{"compound": "tetragonal BaMgSn", "space_group": "P4/nmm", "method": "PBE", "cell volume [Å³]": 201.2, "number of atoms in the cell": 6}
{"compound": "monoclinic InGa₂AlSb₄", "space_group": "Cm", "method": "r2SCAN", "cell volume V (16 atoms) [Å³]": 488.8}
{"compound": "trigonal Eu₂Au₁₂As₆P", "space_group": "P3̄", "method": "PBE+U", "unit cell volume [Å³]": 437.9, "number of atoms in the cell": 21}
{"compound": "orthorhombic Sr₅CaFe₄O₁₂", "space_group": "Amm2", "method": "r2SCAN+U", "unit-cell volume [Å³]": 600.6, "number of formula units Z": 2}
{"compound": "tetragonal Ta₂NbFe₄Al", "space_group": "P4/mmm", "method": "r2SCAN", "volume of the conventional unit cell (8 atoms) [Å³]": 110.5}
{"compound": "B1 strontium oxide", "method": "PBEsol", "unit cell volume [Å³]": 135.3, "number of formula units Z": 4}
{"compound": "trigonal In₂GaAlN₄", "space_group": "P3m1", "method": "PBE", "unit cell volume [Å³]": 108.7, "number of formula units Z": 1, "volume per atom [Å³]": 13.59}
{"compound": "rhombohedral Al₃Ga₂P₃Sb₂", "space_group": "R3m", "method": "LDA", "cell volume (hexagonal axes) [Å³]": 690.3, "number of atoms in the cell": 30}